DFT results

| Formula | Space group | Case | Theory | Remark | Result |
|---|---|---|---|---|---|
| orthorhombic SiAs2 | Pbam | holes | r²SCAN + spin-orbit coupling | The undoped crystal's own electrons and holes change the coefficient by 10 μV/K or more up to 10¹⁸ per cm³ at 900 K, and the second set's often at heavier doping and lower temperature too. Those values hang on the gap, and on giving electrons and holes the same relaxation time. r2SCAN usually makes a gap too narrow. HSE06 gives these bands a gap of 1.50 eV | maximum PF/τ at 300 K 5.7 ×10¹⁰ W/(m K² s); maximum PF/τ at 600 K 14 ×10¹⁰ W/(m K² s); maximum PF/τ at 900 K 22 ×10¹⁰ W/(m K² s) |
| intermetallic Ni₁₄PdCu | Amm2 | - | r²SCAN + spin-orbit coupling | - | net spin magnetization 0.72 T |
| MgZn2(AsO4)2 | P21/c | Li on Mg's site, in the growth that favours it most | r²SCAN with HSE06 band edges | further charges may be stable | E_form at the VBM (q = 0) 2.32 eV; E_form at the VBM (q = -1) 3.83 eV |
| intermetallic Mg₃Bi₂ | I-42d | temperature: 600, bands: hse06, carriers: holes, doping: 19 | perturbation theory (r²SCAN) | - | AMSET input high-frequency relative permittivity 10.8 |